Computed values

We ran r2SCAN+rVV10 on monoclinic TlAg$_{2}$IrBr$_{8}$ (No. 10) and found that its theoretical bandgap is 0.40 eV.
When La2CuTiS5 (Cmc21) (at 300 K) is calculated with DFT (r2SCAN), the κ$_{L}$ along a in a single 100 nm grain is 2.9 W m⁻¹ K⁻¹, the κ$_{L}$ along b in a single 100 nm grain is 1.3 W m⁻¹ K⁻¹ and the intragrain lattice thermal conductivity along c for a grain size of 100 nm is 1.5 W m⁻¹ K⁻¹.
We ran r2SCAN+rVV10 on amorphous Zn59In41 oxide (remark: a learned potential made the glass; this method failed its lab check; its conductivities tend to be low) and found that its AF thermal conductivity at 600 K is 0.856 W m⁻¹ K⁻¹.
When amorphous Al74Hf26 oxide is calculated with r2SCAN+rVV10 (remark: a learned potential made the glass), the clamped-ion relative permittivity is 3.30 and the static dielectric constant ε$_{0}$ is 11.4.